First-principles data

Within LDA, tin monocarbide (R-3m, No. 166) is found to have a unit-cell volume (hexagonal axes, Z = 6) of 195.6 Å³. Within r2SCAN+rVV10, AgNaI2 (P4/mmm, No. 123) is found to have a cell volume (Z = 1) of 119.2 Å³.